DFT results

## CrF$_{6}$NaV [#163]
r2SCAN+U results
other spins edge below the valence band top: 4.98 eV
other spins edge above the conduction band bottom: 0.88 eV

## Fe3Cr2Sb(PO4)6 [P1]
r2SCAN+U results
other spins edge below the valence band top: 0.43 eV
other spins edge above the conduction band bottom: 0.16 eV

## BrCr$_{2}$ISe$_{2}$ [#25]
r2SCAN+rVV10 results
other spins edge below the valence band top: 0.07 eV
other spins edge above the conduction band bottom: 1.44 eV

## EuFMoO$_{4}$ [#14]
DFT (r2SCAN) results
other spins edge below the valence band top: 0.23 eV
other spins edge above the conduction band bottom: 3.29 eV

## Cs3GdF6 [I4/m]
DFT (r2SCAN) results
other spins edge below the valence band top: 0.79 eV
other spins edge above the conduction band bottom: 0.05 eV

## BrCe$_{2}$Cl$_{3}$H$_{2}$ [#156]
r2SCAN+rVV10 results
other spins edge below the valence band top: 2.46 eV
other spins edge above the conduction band bottom: 0.83 eV

## CuMgPuSe$_{3}$ [#11]
DFT (r2SCAN) results
other spins edge below the valence band top: 0.21 eV
other spins edge above the conduction band bottom: 1.04 eV

## GdInCl6 [C2]
r2SCAN+rVV10 results
other spins edge below the valence band top: 0.10 eV
other spins edge above the conduction band bottom: 0.04 eV

## CaCl$_{6}$TlU [#163]
r2SCAN+U results
other spins edge below the valence band top: 2.44 eV
other spins edge above the conduction band bottom: 0.33 eV

## BaO$_{6}$VW [#5]
r2SCAN+U results
other spins edge below the valence band top: 1.47 eV
other spins edge above the conduction band bottom: 0.62 eV

## BGd$_{3}$O$_{9}$W [#173]
DFT (r2SCAN) results
other spins edge below the valence band top: 0.06 eV
other spins edge above the conduction band bottom: 0.02 eV

## hilgardite-type B$_{5}$BrEu$_{2}$O$_{9}$
DFT (r2SCAN) results
other spins edge below the valence band top: 4.64 eV
other spins edge above the conduction band bottom: 0.30 eV

## AlNb$_{4}$Se$_{4}$Te$_{4}$ [#216]
r2SCAN+rVV10 results
other spins edge below the valence band top: 0.17 eV
other spins edge above the conduction band bottom: 0.12 eV

## K3CePu2Se6 [C2/m]
r2SCAN+rVV10 results
other spins edge below the valence band top: 1.65 eV
other spins edge above the conduction band bottom: 1.00 eV

## Br$_{6}$GdKNa$_{2}$ [#146]
r2SCAN+rVV10 results
other spins edge below the valence band top: 0.10 eV
other spins edge above the conduction band bottom: 1.17 eV

## CeRbFr2Cl6 [#225]
r2SCAN+U results
other spins edge below the valence band top: 2.46 eV
other spins edge above the conduction band bottom: 0.81 eV

## CsF$_{6}$KNp [#163]
r2SCAN+U results
other spins edge below the valence band top: 2.74 eV
other spins edge above the conduction band bottom: 0.24 eV

## C$_{26}$H$_{28}$CoF$_{2}$N$_{4}$O$_{10}$ [#2]
r2SCAN+rVV10 results
other spins edge below the valence band top: 0.31 eV
other spins edge above the conduction band bottom: 0.49 eV

## K$_{2}$FeMo$_{2}$O$_{8}$·2H$_{2}$O [#2]
r2SCAN+U results
other spins edge below the valence band top: 1.24 eV
other spins edge above the conduction band bottom: 0.00 eV

## perovskite MnO$_{3}$Sm
r2SCAN+U results
other spins edge below the valence band top: 1.72 eV
other spins edge above the conduction band bottom: 1.97 eV

## CeCs$_{3}$La$_{2}$Se$_{6}$ [#12]
r2SCAN+rVV10 results
other spins edge below the valence band top: 1.52 eV
other spins edge above the conduction band bottom: 0.04 eV

## CuMoF6 [I4/mmm]
r2SCAN+U results
other spins edge below the valence band top: 0.24 eV
other spins edge above the conduction band bottom: 1.37 eV

## Fe3Pa(BO3)4 [P1]
r2SCAN+U results
other spins edge below the valence band top: 0.79 eV
other spins edge above the conduction band bottom: 0.04 eV

## Mg4Mo2O9 [C2/c]
r2SCAN+U results
other spins edge below the valence band top: 1.91 eV
other spins edge above the conduction band bottom: 0.51 eV

## Cl$_{6}$H$_{2}$Pu [#15]
r2SCAN+rVV10 results
other spins edge below the valence band top: 0.34 eV
other spins edge above the conduction band bottom: 1.13 eV

## Br$_{4}$NaTi [#10]
r2SCAN+U+rVV10 results
other spins edge below the valence band top: 0.69 eV
other spins edge above the conduction band bottom: 0.61 eV

## GeMnO$_{6}$Sn [#102]
r2SCAN+U results
other spins edge below the valence band top: 0.11 eV
other spins edge above the conduction band bottom: 0.97 eV

## BaCa2MnCl8 [P2/m]
r2SCAN+U+rVV10 results
other spins edge below the valence band top: 0.60 eV
other spins edge above the conduction band bottom: 0.03 eV

## FeGe$_{2}$La$_{6}$S$_{14}$ [#143]
DFT (r2SCAN) results
other spins edge below the valence band top: 0.67 eV
other spins edge above the conduction band bottom: 0.50 eV

## rhombohedral lacunar spinel GaMo$_{4}$Se$_{8}$
DFT (r2SCAN) results
other spins edge below the valence band top: 0.08 eV
other spins edge above the conduction band bottom: 0.75 eV

## V2O3F [Amm2]
r2SCAN+U results
other spins edge below the valence band top: 1.84 eV
other spins edge above the conduction band bottom: 1.24 eV

## Ba$_{2}$Cl$_{6}$Cr [#14]
r2SCAN+U+rVV10 results
other spins edge below the valence band top: 2.27 eV
other spins edge above the conduction band bottom: 1.63 eV